crystal  space group  method  result
Sc2AuTl  P4/mmm, tetragonal  HISS+SOC  unit cell volume 84.51 Å³; number of atoms in the cell 4
TaCo2Si2  I4/mmm  r²SCAN+rVV10  unit cell volume (10 atoms) 123.7 Å³; volume per atom 12.37 Å³